Calculated properties

cobalt hydroxyphosphate (Co2(PO4)(OH)) in Pnnm by r2SCAN+U → magnetic moment 0.00 μB per formula unit
Ba4Al3Sn in Pmm2 by r²SCAN → total magnetic moment 1.82 μB/formula unit
Ag2Al2Se3S in C2 by r²SCAN → total spin moment 0.00 μB/formula unit
Zn2SiSe4 in I-4 by r²SCAN → magnetic moment per formula unit 0.00 μB
Ni2AuAg in Pmm2 by GGA-PBE (remark: another spin order may be lower) → net moment per formula unit 0.71 μB
YHPo in P-6m2 by HSE → net moment 0.00 μB per formula unit
Al5CrO6(OH)6 in P21/m by r2SCAN+U (remark: the magnetic order is undecided) → magnetic moment per formula unit 0.00 μB
Na2Cr3TaO8 in R-3m by r²SCAN (remark: another spin order may be lower) → total spin moment 8.99 μB per formula unit
TlMn3S6 in P-3m1 by r2SCAN+rVV10 → magnetic moment 9.58 μB per formula unit
RbPH2S4 in Fdd2 by r2SCAN+rVV10 → net moment 0.00 μB/formula unit
Ag3MnI6O18 in P-1 by PBE+U → net moment per formula unit 4.00 μB
Ge2Te3 in P-3 by r2SCANh → net moment 0.00 μB per formula unit
Eu2(CN2)Cl2 in C2/m by GGA-PBE → net moment 14.0 μB per formula unit
Y2Ir2Ga in Immm by r²SCAN → net magnetic moment per formula unit 0.00 μB
CaTi2O5 in Cmcm by r²SCAN → total magnetic moment 0.00 μB/formula unit
Rh10NiPt in I4/mmm by rVV10 (remark: another spin order may be lower) → total spin moment per formula unit 1.00 μB
Ag8Cu8AuAl15S32 in P-4 by r2SCANh → net magnetic moment 2.00 μB per formula unit
strontium yttrium tantalate (Sr2YTaO6) in R-3 by HSE → magnetic moment 0.00 μB/formula unit
Hf2FeIr2NiAl2 in P-4m2 by DFT-LDA → magnetic moment per formula unit 0.00 μB
CrVBi2 in P-3m1 by GGA-PBE (remark: another spin order may be lower) → magnetic moment 4.99 μB per formula unit
Ce2SbO2 in I4/mmm by GGA-PBEsol → total spin moment 1.00 μB/formula unit
BaMnSb in P4/nmm by GGA-PBEsol (remark: not the ground state) → net moment 3.93 μB per formula unit
LiZrAlSi2 in P3m1 by r²SCAN → total magnetic moment 0.00 μB/formula unit
YNiTiS5 in P3 by r2SCAN+rVV10 (remark: the magnetic order is undecided) → net moment 0.04 μB per formula unit